K<sub>2</sub>CoN (space group I4/mcm) by DFT (r2SCAN) => volume of the unit cell (16 atoms) 438.7 Å³
SnCdO2 (space group P4mm) by PBE+D3(BJ) => volume of the conventional unit cell 68.11 Å³, number of atoms in the cell 4
zinc thioaluminate (space group I-4) by DFT (r2SCAN) => unit-cell volume (14 atoms) 292.2 Å³
lucabindiite (KAs<sub>4</sub>O<sub>6</sub>Cl) by r²SCAN+rVV10 => volume of the unit cell (12 atoms) 207.6 Å³
Rb2In7Bi (space group P4mm) by r²SCAN+rVV10 => unit cell volume 318.3 Å³, number of formula units Z 1
Ru<sub>3</sub>Co<sub>3</sub>Ni (space group I4mm) by MACE-MPA-0 (machine-learned potential) => volume of the unit cell (Z = 2) 172.6 Å³
Sr<sub>2</sub>CuO<sub>2</sub>Cl (space group R-3m) by PET-MAD-S 1.6+D3(BJ) (machine-learned potential) => volume of the conventional unit cell (hexagonal axes, 18 atoms) 379.0 Å³
MgPtO3 (space group R3c) by DFT (r2SCAN) => unit cell volume (hexagonal axes, 30 atoms) 315.8 Å³
NaLaTe<sub>2</sub> (space group R-3m) by DFT (r2SCAN) => unit-cell volume (hexagonal axes, 12 atoms) 419.0 Å³, volume per atom 34.92 Å³
Li<sub>2</sub>CdGe (space group Fm-3m) by DFT (r2SCAN) => conventional cell volume (Z = 4) 261.7 Å³
tetragonal potassium azide (space group I4/mcm) by r²SCAN+rVV10 => volume of the conventional unit cell (16 atoms) 252.5 Å³
TlGaS2 (space group P-6m2) by PBE+D3(BJ) => unit-cell volume 195.3 Å³, number of formula units Z 2, volume per atom 24.42 Å³
vanadium oxyhydroxide (space group Pc) by r²SCANh => conventional cell volume 65.84 Å³, number of formula units Z 2
LiFe5F12 (space group Cmmm) by PBE+U => cell volume V (Z = 2) 438.8 Å³
PaPS (space group P2<sub>1</sub>/c) by r²SCAN+rVV10 => unit cell volume (12 atoms) 286.0 Å³
Sc<sub>2</sub>Ag<sub>2</sub>Cu<sub>2</sub>InGa (space group P-4m2) by hybrid DFT (HSE06) => volume of the unit cell 137.5 Å³, number of atoms in the cell 8
Ga4Al3As7 (space group R3) by DFT (r2SCAN) => unit cell volume (hexagonal axes, 42 atoms) 958.5 Å³
MgPbSn (space group R3m) by DFT (r2SCAN) => cell volume V (hexagonal axes) 261.1 Å³, number of atoms in the cell 9, volume per atom 29.01 Å³
CaTa<sub>3</sub>C<sub>4</sub> (space group R-3m) by DFT (r2SCAN) => cell volume (hexagonal axes) 291.1 Å³, number of atoms in the cell 24, volume per atom 12.13 Å³
Pd<sub>2</sub>MgAl (space group P4/mmm) by DFT (PBEsol) => cell volume 58.69 Å³, number of atoms in the cell 4
lanthanum vanadate (space group I4<sub>1</sub>/a) by PET-OMAD-S (machine-learned potential) => cell volume V (Z = 4) 325.3 Å³
MnFeSn<sub>4</sub> (space group I422) by DFT (PBEsol) => unit cell volume (Z = 2) 220.9 Å³, volume per atom 18.41 Å³
Mg2ZnSe2Te (space group Cmc21) by DFT (PBEsol) => conventional cell volume 646.2 Å³, number of atoms in the cell 24
MoPt2-type VNi<sub>2</sub> by DFT (PBEsol) => unit cell volume 65.93 Å³, number of atoms in the cell 6
Li3VF6 (space group C2/m) by r²SCAN+U => cell volume V (20 atoms) 206.8 Å³, volume per atom 10.34 Å³
wurtzite indium arsenide (space group P6<sub>3</sub>mc) by HISS => unit cell volume 111.5 Å³, number of atoms in the cell 4
CaPtCu<sub>4</sub> (space group P-6m2) by DFT (r2SCAN) => volume of the unit cell (6 atoms) 92.17 Å³, volume per atom 15.36 Å³
hafnium nitride (space group P6<sub>3</sub>/mmc) by DFT (PBE) => cell volume (Z = 2) 46.97 Å³
scheelite-type barium molybdate (space group I4<sub>1</sub>/a) by DFT (r2SCAN) => volume of the unit cell (Z = 4) 402.5 Å³
BaPbSn<sub>2</sub>O<sub>6</sub> (space group R32) by hybrid DFT (HSE06) => cell volume V (hexagonal axes) 412.5 Å³, number of formula units Z 3
VTaO4 (space group P-4m2) by DFT (PBE) => volume of the conventional unit cell 61.37 Å³, number of atoms in the cell 6
LaNbF<sub>7</sub> (space group P1) by r²SCAN+rVV10 => conventional cell volume 237.6 Å³, number of formula units Z 2, volume per atom 13.20 Å³